Calculated properties

According to HSE06 hybrid DFT, Be on the In site (Be_In) in bixbyite In₂O₃ (24d site (0.28, 0, 0.25)) has a (2+/3+) charge transition level above the VBM of 0.72 eV, a (2+/3+) charge transition level below the CBM of 1.87 eV, a (1+/2+) charge transition level above the VBM of 0.78 eV, a (1+/2+) charge transition level below the CBM of 1.82 eV, a (1-/1+) charge transition level above the VBM of 1.49 eV and a (1-/1+) charge transition level below the CBM of 1.11 eV. At the DD-RSH-CAM level, a P vacancy defect (v_P) in Zn₂Ge₂AsP₃ (C2) (crystallographic site 2b, atomic coordinates (0, 0.76, 0.5)) shows a (0/1+) charge transition level above the VBM of 0.47 eV, a (0/1+) charge transition level below the CBM of 1.32 eV, a (1-/0) charge transition level above the VBM of 0.69 eV and a (1-/0) charge transition level below the CBM of 1.10 eV.